At the DFT-r2SCAN level, lanthanum indate (space group P6$_{3}$cm) (T/K = 600) shows a third-order anharmonic force in classically sampled thermal configurations as a percent of the harmonic force of 25, a % of heat-carrying phonon scattering from 4ph processes of 12 and a Wigner coherence term as a percentage of total κ$_{L}$ of 11.

At the DFT-r2SCAN level, intermetallic W$_{4}$Fe (space group I4/m) shows a volume of 15.2 Å³/atom.

At the r²SCAN shifted to the HSE06 gap level, KTa(PO$_{4}$)$_{2}$ (space group P$\bar{3}$) shows an ordinary index n$_{o}$ at 589 nm (E ⊥ c) of 1.70 and a n (E ∥ c, λ = 589 nm) of 1.72.

According to DFT-PBEsol, AgMg$_{2}$GaS$_{4}$ (silver magnesium gallium sulfide) (space group I$\bar{4}$2m) has a Hill shear modulus of 19.54 GPa, a modulus of elasticity (Hill average) of 53.21 GPa, an elastic tensor component C$_{11}$ of 81.45 GPa, an elastic tensor component C$_{12}$ of 58.54 GPa and an elastic tensor component C$_{13}$ of 55.86 GPa.

According to DFT-PBEsol, CuAlSnTe$_{4}$ (copper aluminum tin telluride) (space group I$\bar{4}$) has a lowest zone-center optical phonon frequency (negative if imaginary) of 51.10 cm⁻¹.

At the DFT-r2SCAN level, RbLiPu2S4 (space group Cmcm) shows a heat of formation of -1.96 eV per atom.

According to r²SCAN with HSE06 band edges, a substitutional Al impurity at the Zn site (Al$_{\mathrm{Zn}}$) in Cu$_{2}$ZnGeSe$_{2}$S$_{2}$ (space group Pmn2$_{1}$) (under the most favorable growth conditions for the defect) (remark: further charges may be stable) has a defect formation energy at mid-gap of 0.75 eV.

At the DFT-r2SCAN level, SrIrSiO$_{6}$ (space group P312) shows a principal EFG component V$_{zz}$ at the O site of 7.12 ×10²¹ V/m², an oxygen electric field gradient (EFG) asymmetry parameter of 0.27, a size of the O NMR quadrupolar coupling C$_{Q}$ of 4.41 MHz and a highest pure quadrupole resonance frequency of oxygen of 1.30 MHz.